{"formula": "rhombohedral Cs3Na3As2", "sg": "R-3m", "xc": "LDA", "unit cell volume (hexagonal axes) [Å³]": 875.0, "number of formula units Z": 3}
{"formula": "trigonal Mg2Cu3Sb", "sg": "P-3m1", "xc": "HISS+SOC", "unit cell volume (6 atoms) [Å³]": 99.53, "volume per atom [Å³]": 16.59}